Computed values

crystal & space group & functional & result \\
\hline
ZnNi$_4$Ca & F$\bar{4}$3m & r²SCAN & mean Bader basin volume (Ca) 11.3 Å³; mean Bader basin volume (Ni) 13.6 Å³; mean Bader basin volume (Zn) 14.5 Å³ \\
Gd$_2$CaO$_4$ & Pnma & r²SCAN & mean Bader basin volume (Ca) 12.3 Å³; mean Bader basin volume (Gd) 14.4 Å³; mean Bader basin volume (O) 14.5 Å³ \\
Mg4Ag5 & Immm & r²SCAN & mean Bader basin volume (Mg) 6.8 Å³; mean Bader basin volume (Ag) 27.2 Å³ \\
MoZr$_5$ & P4/mmm & r²SCAN & mean Bader basin volume (Zr) 21.4 Å³; mean Bader basin volume (Mo) 23.6 Å³ \\
ordered Hf$_{0.5}$Ti$_{2.5}$Fe$_2$ & P4/mmm & r²SCAN & mean Bader basin volume (Hf) 21.6 Å³; mean Bader basin volume (Ti) 10.3 Å³; mean Bader basin volume (Fe) 16.6 Å³ \\
SnPd$_6$SbTe & I4mm & r²SCAN & mean Bader basin volume (Pd) 17.2 Å³; mean Bader basin volume (Sn) 15.7 Å³; mean Bader basin volume (Sb) 25.9 Å³; mean Bader basin volume (Te) 24.5 Å³ \\
BiAg$_5$Se$_6$ & C2/m & r²SCAN & mean Bader basin volume (Ag) 19.2 Å³; mean Bader basin volume (Bi) 23.3 Å³; mean Bader basin volume (Se) 25.6 Å³ \\
ZnPa$_2$Si$_3$ & P$\bar{6}$m2 & r²SCAN & mean Bader basin volume (Pa) 21.5 Å³; mean Bader basin volume (Zn) 16.1 Å³; mean Bader basin volume (Si) 18.1 Å³ \\
KC2O2N5 & P-1 & r²SCAN & mean Bader basin volume (K) 20.7 Å³; mean Bader basin volume (C) 7.6 Å³; mean Bader basin volume (O) 15.6 Å³; mean Bader basin volume (N) 12.1 Å³ \\
CuFr$_2$AsS$_4$ & P$\bar{1}$ & r2SCAN+rVV10 & mean Bader basin volume (Fr) 40.1 Å³; mean Bader basin volume (Cu) 14.5 Å³; mean Bader basin volume (As) 14.6 Å³; mean Bader basin volume (S) 30.3 Å³ \\
Cr$_2$YNaO$_8$ & I$\bar{4}$m2 & r²SCAN & mean Bader basin volume (Na) 7.7 Å³; mean Bader basin volume (Y) 12.2 Å³; mean Bader basin volume (Cr) 7.0 Å³; mean Bader basin volume (O) 15.5 Å³ \\
Ir$_{12}$BaB$_6$ & R$\bar{3}$m & r²SCAN & mean Bader basin volume (Ba) 21.8 Å³; mean Bader basin volume (Ir) 15.7 Å³; mean Bader basin volume (B) 6.6 Å³ \\
PtRh$_4$Ca$_2$Sb$_3$ & P$\bar{4}$m2 & r²SCAN & mean Bader basin volume (Ca) 14.0 Å³; mean Bader basin volume (Rh) 21.2 Å³; mean Bader basin volume (Pt) 22.3 Å³; mean Bader basin volume (Sb) 22.8 Å³ \\
CdLiKO$_2$ & C2/m & r²SCAN & mean Bader basin volume (K) 19.8 Å³; mean Bader basin volume (Li) 3.0 Å³; mean Bader basin volume (Cd) 19.4 Å³; mean Bader basin volume (O) 17.0 Å³ \\
Bi$_2$Y$_6$Sb$_3$Te & C2/m & r2SCAN+rVV10 & mean Bader basin volume (Y) 17.1 Å³; mean Bader basin volume (Bi) 44.0 Å³; mean Bader basin volume (Sb) 42.5 Å³; mean Bader basin volume (Te) 42.0 Å³ \\
MgWF6 & R-3 & r2SCAN+U & mean Bader basin volume (Mg) 4.5 Å³; mean Bader basin volume (W) 11.2 Å³; mean Bader basin volume (F) 15.1 Å³ \\
Al$_3$W$_2$V$_4$C$_3$ & C2/c & r²SCAN & mean Bader basin volume (V) 10.0 Å³; mean Bader basin volume (W) 17.8 Å³; mean Bader basin volume (Al) 14.3 Å³; mean Bader basin volume (C) 9.8 Å³ \\
Sn$_4$SeBr$_6$ & Cm & r2SCAN+rVV10 & mean Bader basin volume (Sn) 24.8 Å³; mean Bader basin volume (Se) 33.5 Å³; mean Bader basin volume (Br) 33.8 Å³ \\
YNi2PaO6 & P21/c & r2SCAN+U & mean Bader basin volume (Y) 12.3 Å³; mean Bader basin volume (Ni) 10.4 Å³; mean Bader basin volume (Pa) 15.4 Å³; mean Bader basin volume (O) 13.0 Å³ \\
C15H17ClN2O & P-1 & r2SCAN+rVV10 & mean Bader basin volume (C) 9.9 Å³; mean Bader basin volume (H) 5.4 Å³; mean Bader basin volume (O) 19.2 Å³; mean Bader basin volume (N) 13.2 Å³; mean Bader basin volume (Cl) 34.3 Å³ \\
Au$_4$Y$_3$Ge$_2$ & C2/m & r²SCAN & mean Bader basin volume (Y) 15.3 Å³; mean Bader basin volume (Au) 25.6 Å³; mean Bader basin volume (Ge) 21.3 Å³ \\
NpAg$_2$Tl$_2$S$_4$ & C2/m & r²SCAN & mean Bader basin volume (Tl) 30.1 Å³; mean Bader basin volume (Ag) 18.3 Å³; mean Bader basin volume (Np) 19.1 Å³; mean Bader basin volume (S) 26.1 Å³ \\
BaPtAuAl5 & Imm2 & r²SCAN & mean Bader basin volume (Ba) 25.5 Å³; mean Bader basin volume (Pt) 38.9 Å³; mean Bader basin volume (Au) 36.9 Å³; mean Bader basin volume (Al) 11.9 Å³ \\
methylammonium hexafluorosilicate & Pnnm & r2SCAN+rVV10 & mean Bader basin volume (N) 13.3 Å³; mean Bader basin volume (H) 4.2 Å³; mean Bader basin volume (Si) 2.3 Å³; mean Bader basin volume (C) 9.1 Å³; mean Bader basin volume (F) 14.7 Å³ \\